Computed values

| crystal | symmetry | method | remark | result |
|---|---|---|---|---|
| InAl3P4 | P-43m | r2SCAN | - | theoretical VBM–CBM gap 2.05 eV |
| Ni3Si/AlN(000-1) | - | r2SCAN with HSE06 band edges | this method failed its lab check | ΦBn 2.10 eV; ΦBp 3.51 eV |
| Mg2NiO3 | C2/m | r2SCAN+U | - | Pugh's ratio B/G 1.44; speed of longitudinal sound waves 8.66 km s⁻¹; sound velocity vT (shear mode) 5.21 km s⁻¹; mean acoustic wave velocity 5.76 km s⁻¹; T_Debye 817 K; theoretical minimum κL 2.4 W/(m K) |
| Ti7Mo6 | R-3m | EAM (force field) | - | V/N 17.8 A^3/atom |